DFT results

C6H5ClN2 (P-1, No. 2), at 2 GPa
functional: HSE06+D3(BJ)
computed VBM–CBM gap: 3.60 eV

HfTiO4 (C2/c, No. 15)
functional: HSE
computed VBM–CBM gap: 4.82 eV
observed: HfTiO4 (orthorhombic, Pbcn): optical gap 3.42 eV (film, annealed, indirect allowed transition, XPS Hf:Ti 0.38:0.62, optical absorption)

Cd4ZnBe3S8 (C2, No. 5)
functional: G0W0 with spin-orbit coupling
computed VBM–CBM gap: 3.64 eV

Ba3Zn3Si2 (Cmcm, No. 63)
functional: r²SCAN
computed VBM–CBM gap: 0.00 eV

SiI4 (Pa-3, No. 205)
functional: r2SCAN0
computed VBM–CBM gap: 4.92 eV

InSi24Sb8 (P-3m1, No. 164)
functional: r²SCAN
computed VBM–CBM gap: 0.00 eV

RaPuO4(OH)·H2O (P-1, No. 2)
functional: HSE
computed VBM–CBM gap: 3.64 eV

Lu2MgTe4 (Fd-3m, No. 227)
functional: G0W0 with spin-orbit coupling
computed VBM–CBM gap: 1.70 eV

V3In (P4/mmm, No. 123)
functional: HSE
computed VBM–CBM gap: 0.00 eV
observed: V3In (phase not stated): band gap 0 eV (a metal, no gap)

MnRhPt6 (I4/mmm, No. 139)
functional: r²SCAN
computed VBM–CBM gap: 0.00 eV

Sr4GeS5 (I4, No. 79)
functional: HSE
computed VBM–CBM gap: 3.17 eV

perovskite KNiF3 (Pm-3m)
functional: r2SCAN0
computed VBM–CBM gap: 8.30 eV
observed: band gap 6.2 eV (cubic perovskite, approximate value)

K4NiO4 (C2/m), spins alternating (010) planes
functional: r²SCAN
computed VBM–CBM gap: 0.24 eV

MgSe (Pmmn, No. 59)
functional: M06-SX
computed VBM–CBM gap: 3.77 eV
observed: MgSe (zincblende, F-43m): band gap 4.0 eV

RhIrTe4 (P2/m)
functional: r2SCAN+rVV10
computed VBM–CBM gap: 0.00 eV

CdZrO3 (Pnma, No. 62)
functional: GGA-PBEsol
computed VBM–CBM gap: 2.57 eV

ZrTiFe4 (F-43m, No. 216)
functional: HSE
computed VBM–CBM gap: 0.00 eV

AlBP2 (R3m, No. 160), at 4.5 GPa
functional: HSE
computed VBM–CBM gap: 1.12 eV

Au4Pb4Bi3Sb (P-43m, No. 215)
functional: HSE
computed VBM–CBM gap: 0.00 eV

La2PdGa10, thin (101)-oriented layer, about 13 Å thick (on the ordered crystal's own axes), with Al for the outermost Ga
functional: HSE
computed VBM–CBM gap: 0.00 eV

BiSbSeTe2 (P2/m, No. 10)
functional: r2SCAN+D3(BJ)
computed VBM–CBM gap: 0.34 eV

Hf4S3Se3Te2 (P3m1, No. 156)
functional: HSE
computed VBM–CBM gap: 0.00 eV

C10H14O4Ni (P-1, No. 2)
functional: MVS
computed VBM–CBM gap: 1.42 eV

VSiF7 (P21/m)
functional: r2SCAN+U+rVV10
computed VBM–CBM gap: 1.72 eV